Simulation summary

r2SCAN meta-GGA gives B4 La2 Ru5 in Fmmm, orthorhombic a mean interband ε2 from 800 to 2500 nm of 43.

r2SCAN meta-GGA gives Ca1 Hf1 Ir2 Ti1 in I-4m2, tetragonal a mean interband ε2 from 800 to 2500 nm of 22.

r2SCAN meta-GGA predicts that Fe2 Ni2 W1 in C2/m, monoclinic has a mean interband ε2 from 800 to 2500 nm of 51.

r2SCAN meta-GGA gives Au1 C2 Sc4 Si1 in P-6m2, hexagonal a mean interband ε2 from 800 to 2500 nm of 16.

r2SCAN meta-GGA predicts that VMnCoIr in Pmmm has a mean interband ε2 from 800 to 2500 nm of 39.

r2SCAN meta-GGA gives Hf1 Mg2 Rh4 Sn1 in P4/mmm, tetragonal a mean interband ε2 from 800 to 2500 nm of 26.

r2SCAN meta-GGA gives Ag1 Pd1 Zn2 in P2/m, monoclinic a mean interband ε2 from 800 to 2500 nm of 24.

r2SCAN meta-GGA gives C1 In2 O1 Zr4 in P-3m1, trigonal a mean interband ε2 from 800 to 2500 nm of 38.

r2SCAN meta-GGA predicts that In2 Ir3 Ti2 in R-3m, rhombohedral has a mean interband ε2 from 800 to 2500 nm of 20.

r2SCAN meta-GGA gives Cu2 Sn1 Zr2 in P4/mbm, tetragonal a mean interband ε2 from 800 to 2500 nm of 36.

r2SCAN meta-GGA predicts that Li8PbSn2 in R-3m has a mean interband ε2 from 800 to 2500 nm of 16.

r2SCAN+rVV10 gives CoIrTe4 in P2/m a mean interband ε2 from 800 to 2500 nm of 23.

r2SCAN meta-GGA predicts that Zr5Ru4Cu in P4/mmm has a mean interband ε2 from 800 to 2500 nm of 34.

r2SCAN meta-GGA predicts that Ge1 Hf3 Ru3 Si2 in P-62m, hexagonal has a mean interband ε2 from 800 to 2500 nm of 23.

r2SCAN meta-GGA gives B1 Ir1 Pt1 in Fdd2, orthorhombic a mean interband ε2 from 800 to 2500 nm of 51.

r2SCAN meta-GGA predicts that B2 Hf2 Ru5 Zr1 in P4/mbm, tetragonal has a mean interband ε2 from 800 to 2500 nm of 26.

r2SCAN meta-GGA predicts that ZrV2Mn3 in P4/mmm has a mean interband ε2 from 800 to 2500 nm of 28.

r2SCAN meta-GGA gives Ag2 Au3 In2 in C2/m, monoclinic a mean interband ε2 from 800 to 2500 nm of 36.

r2SCAN meta-GGA gives VNiIr6 in Fmmm a mean interband ε2 from 800 to 2500 nm of 95.

r2SCAN meta-GGA predicts that AgAu5Al2 in Immm has a mean interband ε2 from 800 to 2500 nm of 36.

r2SCAN meta-GGA predicts that Au4 Cu1 Ge1 in C2/m, monoclinic has a mean interband ε2 from 800 to 2500 nm of 39.

r2SCAN meta-GGA predicts that HfTaPd6 in P63/mmc has a mean interband ε2 from 800 to 2500 nm of 19.

r2SCAN meta-GGA gives Ga3 Ni1 Zr2 in Cm, monoclinic a mean interband ε2 from 800 to 2500 nm of 32.

r2SCAN meta-GGA gives C1 Sc3 Si1 in P4/mbm, tetragonal a mean interband ε2 from 800 to 2500 nm of 11.

r2SCAN meta-GGA predicts that Ag4 Au1 Zn3 in Pmm2, orthorhombic has a mean interband ε2 from 800 to 2500 nm of 32.

r2SCAN meta-GGA predicts that CaCuAgGe2 in I-4m2 has a mean interband ε2 from 800 to 2500 nm of 17.

r2SCAN meta-GGA predicts that Ga3 Ir1 Rh2 Zr3 in P-62m, hexagonal has a mean interband ε2 from 800 to 2500 nm of 27.

r2SCAN meta-GGA gives YRuIrGa2 in I-4m2 a mean interband ε2 from 800 to 2500 nm of 46.

r2SCAN+rVV10 predicts that Bi2 Mg1 Zr1 in P4/mmm, tetragonal has a mean interband ε2 from 800 to 2500 nm of 37.

r2SCAN meta-GGA predicts that C5 Ti6 in C2/m, monoclinic has a mean interband ε2 from 800 to 2500 nm of 21.

r2SCAN meta-GGA predicts that Mg3 Rh4 Sb1 in R-3m, rhombohedral has a mean interband ε2 from 800 to 2500 nm of 29.

r2SCAN meta-GGA predicts that Cu2AuGeS4 in I-42m has a mean interband ε2 from 800 to 2500 nm of 5.6.